ordered Mo0.5W2.5Al4 (space group Cmmm) | r2SCAN (remark: doubtful: the cell and its end members may not have kept one structure) | enthalpy of mixing ΔH_mix from the I4/mmm end members W3Al4 and Mo3Al4 -5.005 meV atom⁻¹
K2ErPuTe4 (space group P2/m) | r2SCAN+rVV10 | electron effective mass m* 11.00 m_e
La2CuSnS5 (space group Cmc2_1) | r2SCAN | worst-axis resistivity scaling figure of merit ρ_0 × λ 66.2 ×10⁻¹⁶ Ω m²
KSr2TaO5 (space group I4/mcm) | an independent-particle absorption spectrum (r2SCAN, shifted to HSE06's gap) | photon energy at which the absorption coefficient reaches 1 μm⁻¹ 3.76 eV | static birefringence Δn (IPA) 0.040 | difference in optical absorption threshold between polarizations 0.03 eV | static refractive index in the independent-particle approximation 1.83 | high-frequency dielectric constant ε_∞ in the independent-particle approximation 3.37 | optical absorption coefficient α at 589 nm 0.00 per μm